Calculated properties

ilmenite-type CaSnO3 by DFT-LDA => unit cell volume (hexagonal axes, Z = 6) 388.8 Å³
ThMnGe3 (I4mm) by r2SCAN meta-GGA => volume of the conventional unit cell (Z = 2) 192.9 Å³, volume per atom 19.29 Å³
Si4C3Ge (Cm) by GGA-PBEsol => unit-cell volume (Z = 2) 198.3 Å³
Ta3Ni2 (I4/mmm) by HSE06 hybrid DFT => unit cell volume (10 atoms) 151.1 Å³, volume per atom 15.11 Å³
MnCo4Ni4 (I4/mmm) by GGA-PBEsol => unit cell volume 190.7 Å³, number of atoms in the cell 18
La3ThSi8 (C222) by r2SCAN meta-GGA => cell volume 514.3 Å³, number of atoms in the cell 24
Pb2Sn2TeSSe2 (P4/mmm) by r²SCAN+rVV10 => cell volume (24 atoms) 687.0 Å³, volume per atom 28.62 Å³
Li2CrCl4 (C2/m) by GGA-PBE => cell volume 286.6 Å³, number of atoms in the cell 14, volume per atom 20.47 Å³
LaSb2 (Cmmm) by SevenNet-l3i5 (machine-learned potential) => cell volume V 356.9 Å³, number of atoms in the cell 12, volume per atom 29.74 Å³
ScGe2 (Cmmm) by r2SCAN meta-GGA => cell volume V 456.0 Å³, number of formula units Z 8
RhTaO4 (I41md) by r2SCAN meta-GGA => volume of the conventional unit cell 269.3 Å³, number of atoms in the cell 24
MgAlInS4 (Imma) by PET-OMAD-S (machine-learned potential) => unit cell volume 571.7 Å³, number of formula units Z 4
AlW(BO3)2 (R-3) by r²SCAN+U => unit-cell volume (hexagonal axes) 270.6 Å³, number of formula units Z 3, volume per atom 9.020 Å³
La4IrRh3Au2 (Cm) by r2SCAN meta-GGA => cell volume 464.7 Å³, number of formula units Z 2, volume per atom 23.23 Å³
CoNiSi (P3m1) by SevenNet-0 (machine-learned potential) => volume of the conventional unit cell 64.64 Å³, number of atoms in the cell 6
W2Ru5SiB2 (P4/mbm) by r2SCAN meta-GGA => unit cell volume 242.6 Å³, number of atoms in the cell 20, volume per atom 12.13 Å³